Computed values

LiLa<sub>3</sub>Bi<sub>5</sub> (P6<sub>3</sub>/mcm, hexagonal) | r²SCAN+rVV10 | cell volume (Z = 2) 537.7 Å³
ZnSe (P63/mmc) | LDA | cell volume (4 atoms) 71.24 Å³